Simulation summary

crystal  method  valence band discontinuity ΔE_v (positive if higher in the film) [eV]  conduction band discontinuity ΔE_c (positive if higher in the film) [eV]
P41212 SiO2(100) on P63mc CdSe(11-20)  r²SCAN+rVV10 with HSE06 band edges  -3.30  2.80